Sr3Pd2As4 (C2/m, monoclinic) | r2SCAN | convex hull distance ΔE_hull 7 meV atom⁻¹ | cohesive energy of the solid 3.83 eV atom⁻¹ | DOS at EF 0.43 per eV per atom | bare Sommerfeld coefficient 9.09 mJ/(mol K²) | mass density 5.98 g/cm3